Computed values

compound	space group	theory	volume of the conventional unit cell (Z = 4) [Å³]	volume per atom [Å³]
PbSiGe₂	No. 12	PET-OMat-S (machine-learned potential)	434.3	27.14